{"formula": "RuSb", "sg": "Pnma", "case": "+2.4% biaxial strain in the (010) plane", "xc": "GGA-PBEsol", "density of states within about 0.2 eV of the Fermi level [states/eV per atom]": 0.861, "energy relative to the unstrained cell [meV/atom]": 5.371, "mean in-plane stress, positive in tension [GPa]": 1.885}
{"formula": "AlGa₆Mg", "sg": "P4/mmm", "case": "under an applied pressure of 7.5 GPa", "xc": "HSE", "remark": "doubtful: the k-mesh, or the interpolation on it, may be too coarse", "density of states within about 0.2 eV of the Fermi level [states/eV per atom]": 0.292}
{"formula": "NiPS", "sg": "P21/c", "case": "(010) surface, 8.2 Å film", "xc": "SOGGA", "density of states within about 0.2 eV of the Fermi level [states/eV per atom]": 0.439}
{"formula": "(110) AlAu₂Sc surface", "sg": "Fm3̄m", "case": "4.6 Å thin film", "xc": "r²SCAN", "remark": "doubtful", "density of states within about 0.2 eV of the Fermi level [states/eV per atom]": 0.491}
{"formula": "Pt₂NbS₄Se₂", "sg": "C2/m", "case": "under an applied pressure of 1.5 GPa", "xc": "rev-vdW-DF2", "density of states within about 0.2 eV of the Fermi level [states/eV per atom]": 0.513}
{"formula": "Cr₂Ta₃", "sg": "I4/mmm", "xc": "WC", "density of states within about 0.2 eV of the Fermi level [states/eV per atom]": 1.155}
{"formula": "Ti₂Hf₂CN₃", "sg": "Pmmm", "case": "fixed Hf₂Zr₂CN₃ cell", "xc": "HSE", "density of states within about 0.2 eV of the Fermi level [states/eV per atom]": 0.318}
{"formula": "SnRh", "sg": "P6₃/mmc", "xc": "LDA", "density of states within about 0.2 eV of the Fermi level [states/eV per atom]": 0.363, "mean Fermi velocity [10⁵ m/s]": 7.958}
{"formula": "AlInNSb", "sg": "P3m1", "xc": "WC", "density of states within about 0.2 eV of the Fermi level [states/eV per atom]": 0.278}
{"formula": "Bi₂InAg₂", "sg": "P2₁/m", "xc": "GGA-PBEsol", "remark": "doubtful", "density of states within about 0.2 eV of the Fermi level [states/eV per atom]": 0.440}
{"formula": "ZnRh₂Nb", "sg": "P4/mmm", "xc": "r2SCAN+SOC", "density of states within about 0.2 eV of the Fermi level [states/eV per atom]": 0.768, "mean Fermi velocity [10⁵ m/s]": 4.831}
{"formula": "BaYPt4", "sg": "F-43m", "xc": "LDA", "density of states within about 0.2 eV of the Fermi level [states/eV per atom]": 0.725}
{"formula": "AlZnNi₄Ti₂", "sg": "P3̄m1", "case": "fixed Hf₂Ni₄ZnAl cell", "xc": "r²SCAN", "density of states within about 0.2 eV of the Fermi level [states/eV per atom]": 0.787, "shear modulus (Hill average) [GPa]": 39.11, "Young's modulus (Hill average) [GPa]": 105.3, "elastic constant C11 [GPa]": 185.4, "elastic constant C12 [GPa]": 100.1, "elastic constant C13 [GPa]": 74.02}
{"formula": "Cu₂LuSi", "sg": "Cmcm", "case": "(100)-plane biaxial strain: +2%", "xc": "r²SCAN", "density of states within about 0.2 eV of the Fermi level [states/eV per atom]": 0.356, "energy relative to the unstrained cell [meV/atom]": 5.927, "mean in-plane stress, positive in tension [GPa]": 3.454}
{"formula": "Pt₂IrTi", "sg": "P4/mmm", "xc": "HSE12s", "density of states within about 0.2 eV of the Fermi level [states/eV per atom]": 0.499, "mean Fermi velocity [10⁵ m/s]": 4.436}
{"formula": "(100) SnZn₂Ag₂ surface", "sg": "P4/mbm", "case": "7.8 Å thin film", "xc": "r²SCAN", "remark": "doubtful", "density of states within about 0.2 eV of the Fermi level [states/eV per atom]": 0.322}